GGA-PBEsol gives Heusler Ag$_{2}$LiSn a c$_{44}$ of 47.28 GPa and a VRH Poisson's ratio of 0.371.

PET-OMat-S (machine-learned potential) predicts that α-BeO$_{4}$S has a c$_{44}$ of 45.52 GPa, a VRH Poisson's ratio of 0.092, a v$_{L}$ (polycrystal) of 6.006 km s⁻¹, a v$_{t}$ (polycrystal) of 4.027 km s⁻¹ and an elastic Debye temperature θ$_{D}$ of 567.2 K.

PET-OMAD-S (machine-learned potential) gives wurtzite BP in P63mc a c$_{44}$ of 117.6 GPa, a VRH Poisson's ratio of 0.170, an empirically estimated Vickers hardness of 20.77 GPa, a v$_{L}$ (polycrystal) of 10.73 km s⁻¹, a v$_{t}$ (polycrystal) of 6.769 km s⁻¹ and an elastic Debye temperature θ$_{D}$ of 981.0 K. As measured, BP (F-43m) has a Poisson's ratio of 0.19, a Knoop hardness of 32 GPa and a Debye temperature of 985 K.

PET-OMAD-S (machine-learned potential) gives wurtzite ZnO in P63mc a c$_{44}$ of 33.56 GPa, a VRH Poisson's ratio of 0.377, a v$_{L}$ (polycrystal) of 5.820 km s⁻¹, a v$_{t}$ (polycrystal) of 2.591 km s⁻¹ and an elastic Debye temperature θ$_{D}$ of 382.2 K. Experiment gives ZnO (P63mc) a C44 of 42.47 GPa, a Poisson's ratio of 0.356 (wurtzite, single crystal, average computed from measured stiffnesses), a longitudinal speed of sound of 6.33 km/s, a transverse speed of sound of 2.86 km/s (298 K) and a Debye temperature of 410 K (zincite, from elastic constants).

r²SCAN gives N$_{2}$TaV in P$\bar{6}$m2, #187 a c$_{44}$ of 243.7 GPa, a VRH Poisson's ratio of 0.204, a v$_{L}$ (polycrystal) of 7.853 km s⁻¹, a v$_{t}$ (polycrystal) of 4.790 km s⁻¹ and an elastic Debye temperature θ$_{D}$ of 738.0 K.

GGA-PBEsol predicts that wurtzite AlN in P63mc has a c$_{44}$ of 111.7 GPa, a VRH Poisson's ratio of 0.253, a v$_{L}$ (polycrystal) of 10.55 km s⁻¹, a v$_{t}$ (polycrystal) of 6.068 km s⁻¹ and an elastic Debye temperature θ$_{D}$ of 917.4 K. Experimentally, it has a C44 of 118 GPa (hexagonal, single crystal, 298 K), a Poisson's ratio of 0.237 (ceramic), a longitudinal speed of sound of 10400 m/s (single crystal, thickness extensional mode), a transverse speed of sound of 6.27 km/s (ceramic, density 3.23 g/cm3) and a Debye temperature of 680 °C (wurtzite).

PET-OMAD-S (machine-learned potential) gives α-AlLiO$_{2}$ in R$\bar{3}$m, #166 a c$_{44}$ of 50.53 GPa, a VRH Poisson's ratio of 0.219, a v$_{L}$ (polycrystal) of 8.891 km s⁻¹, a v$_{t}$ (polycrystal) of 5.332 km s⁻¹ and an elastic Debye temperature θ$_{D}$ of 876.7 K. Measurements on AlLiO2 (phase not stated) find a Debye temperature of 676 K (calorimetric, low-temperature heat capacity).

GGA-PBEsol gives B2 RuTi a c$_{44}$ of 93.66 GPa, a VRH Poisson's ratio of 0.286, a v$_{L}$ (polycrystal) of 6.672 km s⁻¹, a v$_{t}$ (polycrystal) of 3.651 km s⁻¹ and an elastic Debye temperature θ$_{D}$ of 501.6 K.

PET-MAD-S 1.6 (machine-learned potential) gives AlB$_{2}$N$_{2}$P in I$\bar{4}$m2, #119 a c$_{44}$ of 191.4 GPa, a VRH Poisson's ratio of 0.192, an empirically estimated Vickers hardness of 24.34 GPa, a v$_{L}$ (polycrystal) of 11.54 km s⁻¹, a v$_{t}$ (polycrystal) of 7.126 km s⁻¹ and an elastic Debye temperature θ$_{D}$ of 1110 K.

GGA-PBEsol gives β-AlNi a c$_{44}$ of 128.3 GPa, a VRH Poisson's ratio of 0.302, a v$_{L}$ (polycrystal) of 6.785 km s⁻¹, a v$_{t}$ (polycrystal) of 3.617 km s⁻¹ and an elastic Debye temperature θ$_{D}$ of 529.5 K. Experiment gives AlNi (Pm-3m) a C44 of 116.8 GPa (single crystal) and a Poisson's ratio of 0.31 (CsCl type (B2)).

MACE-MPA-0 (machine-learned potential) predicts that AlCuTi in I4mm, #107 has a c$_{44}$ of 99.43 GPa, a VRH Poisson's ratio of 0.281, a v$_{L}$ (polycrystal) of 6.373 km s⁻¹, a v$_{t}$ (polycrystal) of 3.515 km s⁻¹ and an elastic Debye temperature θ$_{D}$ of 479.6 K.

PET-OMat-S (machine-learned potential) predicts that CoCuTi$_{2}$ in P4mm, #99 has a c$_{44}$ of 82.56 GPa, a VRH Poisson's ratio of 0.311, a v$_{L}$ (polycrystal) of 5.737 km s⁻¹, a v$_{t}$ (polycrystal) of 3.005 km s⁻¹ and an elastic Debye temperature θ$_{D}$ of 417.4 K.